First-principles data

Cu₂GaY₃ [P3̄m1], (011̄4) face
functional: r2SCAN
surface energy: 1.15 J/m²

Au₂BaPd₃ [P6/mmm], (213̄0) face
functional: r2SCAN
surface energy: 1.14 J/m²

FePRu [P6̄2m], (101̄0) face
functional: r2SCAN
surface energy: 1.95 J/m²

Mg₃Se₂Te [P3̄m1], (011̄1) face
functional: r2SCAN+rVV10
surface energy: 0.53 J/m²

Ga(NO2)(NO3)4 [I-4], (211) surface
functional: r2SCAN+rVV10
remark: may be polar
surface energy: 0.24 J/m²

Ni₅Si₃Th [Cmcm], (112) face, non-spin-polarized
functional: r2SCAN
surface energy: 2.05 J/m²

tungsten hexafluoride (WF₆) [Pnma], (211) face
functional: r2SCAN+rVV10
surface energy: 0.14 J/m²

rubidium tetrathiotungstate (Rb₂WS₄) [Pnma], (100) face, RbS₂ termination above S, a half layer of W and Rb
functional: r2SCAN+rVV10
surface energy: 0.34 J/m²

HfTaW₃Zr [R3m], (112̄0) face
functional: r2SCAN
surface energy: 3.00 J/m²

NiCu5Al4 [Cm], (010) surface, 6.1 Å film
functional: PET-OMat-S (machine-learned potential)
surface energy: 1.36 J/m²

CoFe₆ [R3̄m], (0001) face
functional: r2SCAN
surface energy: 2.76 J/m²

Ti5GeSb2 [I4/mcm], (101) surface, 6.9 Å film
functional: r2SCAN+D3(BJ)-ATM
remark: doubtful: it includes the strain energy of another functional's geometry
surface energy: 1.82 J/m²